| Formula | Space group | Functional | Result |
|---|---|---|---|
| TaNb2N3 | R32 | GGA-PBEsol | lowest zone-centre optic mode frequency (negative when imaginary) 246.9 1/cm; molar heat capacity at constant pressure and 300 K 110.10 J/(mol K); standard entropy at 298.15 K 89.82 J/(mol K) |
| Rb2Zn3S4 | Ibam | r²SCAN | phonon entropy at 50 K 48.6 J/(mol K); phonon entropy at 100 K 126.0 J/(mol K); phonon entropy at 200 K 245.7 J/(mol K); phonon entropy at 298 K 326.7 J/(mol K); phonon entropy at 600 K 477.9 J/(mol K); phonon entropy at 1000 K 591.3 J/(mol K) |
| Ag2CoCr2S6 | C2/m | r²SCAN | E above hull 68 meV atom⁻¹; cohesive energy 3.80 eV/atom; total density of states (TDOS) at E_F 0.07 per eV per atom; band-structure Sommerfeld coefficient γ_band 1.8 mJ/(mol K²); mass density 4.44 g/cc |
| TiTaSi | Fmmm | a learned potential, harmonic, at constant volume, without any electrons' part, on a structure that the potential relaxed and DFT didn't | MLIP harmonic C_V(298 K) 65.7 J/(mol K) |
| β-MoGe2 | - | PBEsol+DMFT | γ 1.353 mJ/(mol K²) |
| CrRh3 | Pm-3m | PBEsol+DMFT | γ 36.000 mJ/(mol K²) |
| Y2Ge3 | P-1 | r2SCAN, harmonic | ω_upper/ω_lower of the lowest phonon gap (r2SCAN, 1 if none) 1; r2SCAN ZPE 26.6 meV atom⁻¹; phonon entropy at 298 K calculated with r2SCAN 181.5 J/(mol K) |
| ZrRh4Ga3 | R-3m | r²SCAN | E above hull 22 meV atom⁻¹; cohesive energy 5.31 eV/atom; total density of states (TDOS) at E_F 0.49 per eV per atom; band-structure Sommerfeld coefficient γ_band 9.28 mJ/(mol K²); mass density 10.16 g/cc |
| CaYSn2 | Pmc21 | r²SCAN | E above hull 59 meV atom⁻¹; cohesive energy 3.92 eV/atom; total density of states (TDOS) at E_F 0.64 per eV per atom; band-structure Sommerfeld coefficient γ_band 6.04 mJ/(mol K²); mass density 5.31 g/cc; formation energy with SOC -0.744 eV/atom |
| Tb2GeB2O8 | Pbcn | r²SCAN | phonon entropy at 50 K 13 J/(mol K); phonon entropy at 100 K 48 J/(mol K); phonon entropy at 200 K 127 J/(mol K); phonon entropy at 298 K 199 J/(mol K); phonon entropy at 600 K 372 J/(mol K); phonon entropy at 1000 K 523 J/(mol K) |
| Hf2TaFe | Fmmm | PBEsol+DMFT | γ 18.196 mJ/(mol K²) |
| hexagonal Na3P | - | GGA-PBEsol | lowest zone-centre optic mode frequency (negative when imaginary) 86.21 1/cm; directionally averaged linear coefficient of thermal expansion (CTE) at 300 K 30.91 ppm/K; in-plane (⊥ c) coefficient of linear thermal expansion at 300 K 36.31 ppm/K; linear expansion coefficient α_∥c at 300 K 20.11 ppm/K; Grüneisen parameter at 300 K 1.410; molar heat capacity at constant pressure and 300 K 98.60 J/(mol K) |
| MoAl | P4/nmm | PBEsol+DMFT | γ 2.426 mJ/(mol K²) |
| Ti2VMoTe8 | Pmm2 | PBEsol+DMFT | γ 21.06 mJ/(mol K²) |
| CuGaCrSe4 | P4122 | r²SCAN | E above hull 84 meV atom⁻¹; cohesive energy 3.47 eV/atom; total density of states (TDOS) at E_F 0.54 per eV per atom; band-structure Sommerfeld coefficient γ_band 8.89 mJ/(mol K²); mass density 5.79 g/cc |
| Bi2ZnO6 | P-31m | r²SCAN | isochoric heat capacity C_V at T = 50 K 37.8 J/(mol K); isochoric heat capacity C_V at T = 100 K 81.0 J/(mol K); isochoric heat capacity C_V at T = 200 K 144.9 J/(mol K); isochoric heat capacity C_V at T = 298 K 179.1 J/(mol K); isochoric heat capacity C_V at T = 600 K 211.5 J/(mol K); isochoric heat capacity C_V at T = 1000 K 219.6 J/(mol K) |